DFT results

Calculations on Ba2SrGe6 (space group Immm, orthorhombic) with DFT (r2SCAN) yield a VLT (10 nm film) of 35 %, a spectral width of the hyperbolic regime of 0.83 eV and an average interband ε₂ between 800 and 2500 nm of 4.0.
Calculations on ZrAt2Br (space group Cmcm, orthorhombic) with r2SCAN+rVV10 yield a VLT (10 nm film) of 84 %, a spectral width of the hyperbolic regime of 1.14 eV and an average interband ε₂ between 800 and 2500 nm of 0.77.
With r2SCAN+rVV10, we obtain for La3Pt2 (space group R-3m) a VLT (10 nm film) of 36 %, a spectral width of the hyperbolic regime of 0.00 eV and an average interband ε₂ between 800 and 2500 nm of 39.